Computed values

| Crystal | Space group | Method | Remark | Result |
|---|---|---|---|---|
| ordered IrSnSe$_{0.5}$S$_{0.5}$ | Pc | PBEsol | - | unit cell volume 231.5 Å³; number of atoms in the cell 12 |
| ordered Ge$_{5}$Sn$_{0.5}$Si$_{1.5}$C | Cm | r2SCAN | - | conventional cell volume (32 atoms) 631.5 Å³; volume per atom 19.73 Å³ |
| MgTlP | P4/nmm | LDA | doubtful: it relaxed to a cell whose proportions differ from the given one's by over 8% | unit-cell volume (6 atoms) 131.1 Å³; volume per atom 21.85 Å³ |
| LaTaO4 | P-4m2 | PBEsol | - | volume of the conventional unit cell (6 atoms) 73.80 Å³ |
| Ni$_{2}$Si (dinickel silicide) | I4/mmm | PET-OMat-S (machine-learned potential) | doubtful | volume of the conventional unit cell 74.72 Å³; number of atoms in the cell 6 |
| Ta$_{3}$NbO$_{10}$ | Pm | MACE-MPA-0+D3(BJ) (machine-learned potential) | - | conventional cell volume 198.2 Å³; number of formula units Z 1 |
| LaMn$_{12}$ | I4/mmm | PBEsol | doubtful | cell volume (Z = 2) 312.9 Å³ |
| In$_{6}$As$_{5}$N | P31m | r2SCAN | - | cell volume (Z = 1) 310.0 Å³ |
| Ge$_{2}$Ga$_{2}$Te$_{5}$ | P-3m1 | LDA | - | cell volume 226.4 Å³; number of formula units Z 1; volume per atom 25.16 Å³ |
| BaSi (barium monosilicide) | Imma | PBEsol | - | unit cell volume (Z = 4) 221.0 Å³ |
| Al$_{3}$BN$_{4}$ | R3m | MACE-MPA-0 (machine-learned potential) | - | unit cell volume (hexagonal axes, Z = 3) 228.1 Å³ |
| ThFe$_{2}$ | Fd-3m | r2SCAN | - | unit cell volume (24 atoms) 418.4 Å³ |